Calculated properties

Calculations on P2-NaCoO2 (P63/mmc) with r2SCAN+U yield a relative contribution of phonon coherences to the lattice thermal conductivity at 300 K (BTE, r2SCAN+U) of 0.0 %, a smallest principal value of the r2SCAN+U lattice thermal conductivity tensor at 300 K of 12.51 W/(m K), a r2SCAN+U anisotropy ratio (max/min) of the lattice thermal conductivity at 300 K of 4.2, an average frequency-normalised phonon broadening at 300 K at the r2SCAN+U level of 0.8 %, a Γ_4ph/Γ_total of heat-carrying phonons at 300 K (r2SCAN+U, BTE) of 8 % and a lattice thermal conductivity along the most conductive direction at 300 K (BTE, r2SCAN+U) of 52.95 W/(m K).